Computed values

Q: What does r2SCAN+rVV10 shifted to the HSE06 gap give for NpB2O6 (C2)?
A: The RI at 589 nm (50° from the c axis) is 1.72, the refractive index at 589 nm for light polarized along b is 1.78 and the RI at 589 nm (vibration direction 32° from a) is 1.83.

Task: estimate the r2SCAN+rVV10 result for C$_{12}$H$_{11}$NO$_{2}$S (P$\bar{1}$, #2).
Answer: stiffness coefficient c$_{24}$ -1.6 GPa, stiffness coefficient c$_{25}$ 2.3 GPa, stiffness coefficient c$_{26}$ 2.5 GPa, stiffness coefficient c$_{34}$ 1.2 GPa, stiffness coefficient c$_{35}$ 10.3 GPa and stiffness coefficient c$_{36}$ -1.0 GPa

Q: What does r2SCAN+rVV10 give for K2U2PuSe6 (C2/m)?
A: The number of 3p electrons per potassium atom in filled states is 6.0, the occupied K 3p band centre relative to the VBM is -14.57 eV, the number of 6d electrons per uranium atom in filled states is 2.2, the number of 5f electrons per uranium atom in filled states is 3.0, the occupied U 5f band centre relative to the VBM is -0.69 eV and the number of 6d electrons per plutonium atom in filled states is 2.0.

Q: What does BLYP, Reuss's bound, as under hydrostatic pressure give for PbFeO(BO$_{3}$) (Pnma, #62)?
A: The bulk modulus is 25 GPa.

Q: What does DFT (r2SCAN) give for Ti4ZnAlN2 (P-6m2)?
A: The abs. cross section per particle volume (small sphere in water, 400–700 nm) is 15 μm²/μm³ and the abs. cross section per particle volume (small sphere in water, 700–1350 nm) is 5.4 μm²/μm³.

Q: What does MGGAC give for CoNiIn$_{12}$ (I4/mmm, #139)?
A: The N(E) within ~0.4 eV of E$_{F}$ is 0.530 states/eV per atom.

Task: estimate the DFT (r2SCAN) result for BaNi$_{2}$Si$_{2}$ (Cmcm, #63).
Answer: Drude plasma frequency in the a direction 2.9 eV, ħω_p,b 3.4 eV and ħω_p,c 3.3 eV

Task: estimate the DFT (r2SCAN) result for Ni$_{3}$GaGe$_{3}$ (R$\bar{3}$, #148).
Answer: Ga quadrupolar coupling constant C$_{Q}$ (absolute value) 53.8 MHz, Ga NQR frequency ν$_{NQR}$ (highest line) 26.9 MHz, V$_{zz}$(Ge) -13.4 ×10²¹ V/m², EFG asymmetry parameter η at the Ge site 0.69, Ge quadrupolar coupling constant C$_{Q}$ (absolute value) 63.6 MHz and Ge NQR frequency ν$_{NQR}$ (highest line) 10.2 MHz

Task: estimate the r2SCAN+rVV10 result for KNaTcBr$_{6}$ (P$\bar{3}$1c, #163).
Answer: maximum sphere-projected spin moment 2.20 μB

Task: estimate the r2SCAN+rVV10 with HSE06 band edges result for InSb(110) (F$\bar{4}$3m) grown on ZnSnSb$_{2}$(110) (I$\bar{4}$2d).
Answer: E$_{v}$(film) - E$_{v}$(substrate) -0.0464 eV and E$_{c}$(film) - E$_{c}$(substrate) -0.320 eV

Q: What does r2SCAN+rVV10 with HSE06 band edges give for Bi$_{\mathrm{In}}$ in BiIn$_{3}$S$_{4}$ (Cc, #9) (Wyckoff position 4a (0.03, 0.39, 0.78)) (remark: further charges may be stable; From another starting structure this defect rearranged the whole cell, so a lower form exists, its energies are upper limits, and its levels may be wrong)?
A: The E$_{ZPL}$ (hole capture, initial charge 0) is 0.73 eV, the lattice reorganization energy λ (h⁺ capture, initial q = 0) is 0.34 eV, the mean phonon energy E$_{ph}$ for capture of a hole by the 0 charge state is 16 meV, the lower bound to the Huang-Rhys S factor for hole capture at a centre in charge state 0 is 20.7, the classical barrier for nonradiative hole capture in charge state 0 is 0.11 eV and the PL peak position for radiative hole capture by the 0 charge state is 0.39 eV.

Q: What does r2SCAN+rVV10 give for Sr$_{2}$Pd$_{2}$TeSeO$_{12}$ (C2, #5)?
A: The electron effective mass is 2.44 m_0.

Q: What does r2SCAN+rVV10 give for C$_{8}$H$_{8}$NO$_{9}$Pr (P$\bar{1}$, #2)?
A: The density-of-states mass m$_{d}$* for holes is 11 m_0, the effective valence band density of states (300 K) is 8.7e+20 cm^-3 and the energy offset between the first and second valence bands is 0.06 eV.

Task: estimate the DFT (r2SCAN) result for CuB2O4 (I-42d).
Answer: asymptotic Curie temperature -10 K

Q: What does r2SCAN+rVV10 give for CuAt (I4/m, #87)?
A: The heat of formation is -0.01 eV/atom.

Task: estimate the HSE06+SOC result for electrons as charge carriers in MgTe (F$\bar{4}$3m, #216).
Answer: thermoelectric power at 900 K and a carrier density of 1e+18 cm⁻³ -514 μV/K, thermoelectric power at 900 K and a carrier density of 1e+19 cm⁻³ -327 μV/K and thermoelectric power at 900 K and a carrier density of 1e+20 cm⁻³ -190 μV/K